DFT results

Task: estimate the r2SCAN+rVV10 result for tetragonal TiAl3(001) on a cubic NaCl(100) substrate (remark: this method failed a lab check: work of separation).
Answer: work of separation W_sep 0.799 J m⁻²

Q: What does r2SCAN+rVV10 give for the Ca-terminated CaTiO3(010)–TiAl(101) interface (remark: this method failed a lab check: a work of adhesion's change between two substrates)?
A: The work of separation W_sep is 1.37 J m⁻², the metal–substrate work of adhesion Wa (not exceeding 2σ_metal) is 1.37 J m⁻² and the contact angle θ is 109 °.